## Sc2Zn5In [Cmcm]
r2SCAN meta-GGA results
plasma frequency: 3.58 eV
rms Fermi velocity: 4.20 ×10⁵ m/s
resistivity times mean free path: 17.2 ×10⁻¹⁶ Ω m²
lowest plasma frequency: 2.78 eV
highest plasma frequency: 4.54 eV
resistivity times mean free path along best axis: 11.0 ×10⁻¹⁶ Ω m²